Al₂AuIr₂CrTi₂ (P4̄m2) by r2SCAN => compression modulus 190 GPa
RhLa₂B₁₀ (Pbam) by r2SCAN => first-neighbor distance r(B–B) 1.70 Å, d_NN(Rh–B) 2.24 Å, d_NN(La–B) 2.96 Å
Y2CBr2 (R-3m), +3.6% shear strain between [11-20] and [0001] by PET-MAD-S 1.6+D3(BJ) (machine-learned potential) (remark: without LO-TO splitting) => highest Γ-point phonon frequency 501 cm⁻¹
Mn2VSbO6 (P21/c), at 300 K by r²SCAN+U => a-axis lattice thermal conductivity 4.9 W/(m K), lattice thermal conductivity along the b axis 5.0 W/(m K), lattice thermal conductivity along the c axis 4.7 W/(m K)